compound  symmetry  case  theory  remark  result  expt.
orthorhombic germanium(II) selenide (GeSe)  -  -  r2SCAN+rVV10  -  heat capacity at 50 K and constant volume 20.0 J/(mol K); heat capacity at 100 K and constant volume 36.0 J/(mol K); heat capacity at 200 K and constant volume 45.6 J/(mol K); heat capacity at 298 K and constant volume 47.8 J/(mol K); heat capacity at 600 K and constant volume 49.4 J/(mol K); heat capacity at 1000 K and constant volume 49.6 J/(mol K)  heat capacity = 49.9 J/(mol K) (298 K)
SrBeSi  P6₃/mmc  -  r2SCAN, quasi-harmonic to first order, at constant pressure, with the electrons' part, if any  -  C_P (r²SCAN, T = 300 K) 66.0 J/(mol K)  -
Nb14WPd  Cmmm  -  r2SCAN  -  energy above hull (E_hull) 21 meV/atom; E_coh per atom 6.43 eV per atom; DOS(E_F) 0.94 per eV per atom; γ_bare 35.4 mJ/(mol K²); density 9.37 g/cc; SOC-corrected formation energy -0.043 eV per atom  -
Sc₂NiRh₃  R3̄m  -  r2SCAN  -  energy above hull (E_hull) 53 meV/atom; E_coh per atom 5.54 eV per atom; DOS(E_F) 0.70 per eV per atom; γ_bare 9.90 mJ/(mol K²); density 8.19 g/cc  -
LaPdGeN  P4/nmm  -  PBEsol+DMFT  -  Sommerfeld constant 3.924 mJ/(mol K²)  -
Cs₄ZrO₄  P2₁/c  -  r2SCAN+rVV10  -  S_vib(50 K) 70.2 J/(mol K); S_vib(100 K) 153.9 J/(mol K); S_vib(200 K) 268.2 J/(mol K); S_vib(298 K) 344.7 J/(mol K); S_vib(600 K) 492.3 J/(mol K); S_vib(1000 K) 603.9 J/(mol K)  -
Rb₂LaCu₃F₁₂  R3̄m  -  r2SCAN  -  energy above hull (E_hull) 33 meV/atom; E_coh per atom 4.22 eV per atom; DOS(E_F) 0.05 per eV per atom; γ_bare 2.0 mJ/(mol K²); density 4.55 g/cc  -
BaCuGaGe₂  I4̄m2  -  r2SCAN  -  energy above hull (E_hull) 65 meV/atom; E_coh per atom 3.68 eV per atom; DOS(E_F) 0.18 per eV per atom; γ_bare 2.15 mJ/(mol K²); density 6.53 g/cc  -
Co₂PdSi₂  P4/mbm  -  r2SCAN  -  energy above hull (E_hull) 82 meV/atom; E_coh per atom 4.99 eV per atom; DOS(E_F) 0.47 per eV per atom; γ_bare 5.55 mJ/(mol K²); density 8.06 g/cc  -
Mn₂Fe  I4/mmm  -  r2SCAN  -  energy above hull (E_hull) 50 meV/atom; E_coh per atom 3.66 eV per atom; DOS(E_F) 0.72 per eV per atom; γ_bare 5.07 mJ/(mol K²); density 7.06 g/cc  -
BaCuFeO3  P4/nmm  -  PET-OMat, harmonic, at constant volume, on a structure that the potential relaxed and DFT didn't  -  lattice specific heat C_v at 298 K (harmonic phonons, ML potential) 126.6 J/(mol K)  -
Cu₃Ag  P1̄  -  r2SCAN  -  energy above hull (E_hull) 97 meV/atom; E_coh per atom 3.54 eV per atom; DOS(E_F) 0.27 per eV per atom; γ_bare 2.56 mJ/(mol K²); density 9.57 g/cc  -
AgZnMn₄Se₈  F4̄3m  -  r2SCAN  -  S_vib(50 K) 70 J/(mol K); S_vib(100 K) 200 J/(mol K); S_vib(200 K) 398 J/(mol K); S_vib(298 K) 528 J/(mol K); S_vib(600 K) 767 J/(mol K); S_vib(1000 K) 944 J/(mol K)  -
MgZrZn10  Pmmm  -  r2SCAN  -  energy above hull (E_hull) 55 meV/atom; E_coh per atom 1.98 eV per atom; DOS(E_F) 0.26 per eV per atom; γ_bare 7.2 mJ/(mol K²); density 6.82 g/cc  -
AgScSn₂Te₄  P2/m  -  r2SCAN+rVV10  -  energy above hull (E_hull) 73 meV/atom; E_coh per atom 3.58 eV per atom; DOS(E_F) 0.016 per eV per atom; γ_bare 0.32 mJ/(mol K²); density 6.47 g/cc; SOC-corrected formation energy -0.524 eV per atom  -
MgRuNiAl  F4̄3m  -  PBEsol+DMFT  -  Sommerfeld constant 4.372 mJ/(mol K²)  -
A15 Nb₃Pt  -  -  PBEsol+DMFT  -  Sommerfeld constant 15.648 mJ/(mol K²)  -
ZrCrB  P4/nmm  -  PBEsol+DMFT  -  Sommerfeld constant 4.887 mJ/(mol K²)  -
La₃Co₃Sb  P2₁/m  -  r2SCAN  -  energy above hull (E_hull) 124 meV/atom; E_coh per atom 4.44 eV per atom; DOS(E_F) 0.66 per eV per atom; γ_bare 10.92 mJ/(mol K²); density 6.82 g/cc; SOC-corrected formation energy -0.369 eV per atom  -
Ta₃NbW₄  Cmmm  -  PBEsol+DMFT  -  Sommerfeld constant 13.848 mJ/(mol K²)  -
Ta4CoB  P4/mcc  -  r2SCAN  -  energy above hull (E_hull) 60 meV/atom; E_coh per atom 7.46 eV per atom; DOS(E_F) 0.65 per eV per atom; γ_bare 9.18 mJ/(mol K²); density 15.18 g/cc; SOC-corrected formation energy -0.350 eV per atom  -
CaNiAgGe  P4/nmm  (1 0 0)-oriented surface, 3.9 Å slab  PBEsol+DMFT  -  Sommerfeld constant 7.492 mJ/(mol K²)  -
CoWP₂  P6₃/mmc  (112̄0)-oriented surface, 6.5 Å slab  PBEsol+DMFT  -  Sommerfeld constant 9.176 mJ/(mol K²)  -
MgZn2(AsO4)2  P21/c  -  r2SCAN  -  S_vib(50 K) 20 J/(mol K); S_vib(100 K) 68 J/(mol K); S_vib(200 K) 169 J/(mol K); S_vib(298 K) 255 J/(mol K); S_vib(600 K) 443 J/(mol K); S_vib(1000 K) 599 J/(mol K)  -
BaAg₂GaSe₄  I222  -  r2SCAN+rVV10  -  energy above hull (E_hull) 10 meV/atom; E_coh per atom 3.71 eV per atom; DOS(E_F) 0.39 per eV per atom; γ_bare 7.36 mJ/(mol K²); density 6.04 g/cc  -
Ni11S24  P2/m  double counting: fixed, kelvin: 600  PBEsol+DMFT at 600 K with a fixed double counting  -  share of the density of states projected onto magnetic ions at the poorer gap edge in dynamical mean-field theory (0 if there is no gap or a wide band sets it) 0.00 %; electronic heat capacity coefficient by DMFT 102 mJ/(mol K²)  -
La6Bi3Te2Se  C2/m  -  r2SCAN+rVV10  -  energy above hull (E_hull) 22 meV/atom; E_coh per atom 5.04 eV per atom; DOS(E_F) 0.45 per eV per atom; γ_bare 12.6 mJ/(mol K²); density 7.28 g/cc; SOC-corrected formation energy -1.635 eV per atom  -
amorphous CoZr alloy (atomic ratio Co:Zr = 88:12)  -  -  r2SCAN  a learned potential made the glass  vibrational entropy at 300 K 3.73 k_B per atom; zero-point energy per atom 34.4 meV/atom  -
Y₂Pd₄InAl  P3̄m1  -  r2SCAN  -  energy above hull (E_hull) 33 meV/atom; E_coh per atom 4.73 eV per atom; DOS(E_F) 0.54 per eV per atom; γ_bare 10.24 mJ/(mol K²); density 7.94 g/cc  -
ZrNiAl  P6̄2c  -  r2SCAN  -  energy above hull (E_hull) 0.0 meV/atom; E_coh per atom 5.32 eV per atom; DOS(E_F) 0.38 per eV per atom; γ_bare 2.67 mJ/(mol K²); density 6.18 g/cc  -
Hf₄C₂SbTe  P6̄m2  -  r2SCAN  -  energy above hull (E_hull) 39 meV/atom; E_coh per atom 6.57 eV per atom; DOS(E_F) 0.30 per eV per atom; γ_bare 5.68 mJ/(mol K²); density 11.74 g/cc; SOC-corrected formation energy -0.879 eV per atom  -
V₂Ga₃  P1̄  -  PBEsol+DMFT  -  Sommerfeld constant 6.080 mJ/(mol K²)  -